Simulation summary

formula, symmetry, method, result
tetragonal MgMo2Ir3, No. 123, DFT (r2SCAN), ⟨q_Bader⟩(Mg) 1.59 e; ⟨q_Bader⟩(Mo) 0.94 e; ⟨q_Bader⟩(Ir) -1.16 e
monoclinic Y2Ru2Sn2C, No. 12, DFT (r2SCAN), ⟨q_Bader⟩(Y) 1.72 e; ⟨q_Bader⟩(Ru) -0.57 e; ⟨q_Bader⟩(Sn) -0.56 e; ⟨q_Bader⟩(C) -1.17 e
orthorhombic Rb3TaO4, No. 62, DFT (r2SCAN), ⟨q_Bader⟩(Rb) 0.85 e; ⟨q_Bader⟩(Ta) 2.70 e; ⟨q_Bader⟩(O) -1.31 e
monoclinic SrBiCuOSe2, No. 11, DFT (r2SCAN), ⟨q_Bader⟩(Sr) 1.59 e; ⟨q_Bader⟩(Bi) 1.33 e; ⟨q_Bader⟩(Cu) 0.37 e; ⟨q_Bader⟩(O) -1.33 e; ⟨q_Bader⟩(Se) -0.98 e